Computed values

## cubic RbI(100) deposited on hexagonal WSe2(0001)
r²SCAN+rVV10 results
work of interfacial separation: 0.213 J/m2
closest atomic contact across the interface: 3.69 angstrom
interface dipole potential: -0.127 eV

## tetragonal SrO2(001) deposited on hexagonal ZnO(10-10)
r²SCAN+rVV10 results
work of interfacial separation: 0.735 J/m2
closest atomic contact across the interface: 2.12 angstrom
interface dipole potential: -0.904 eV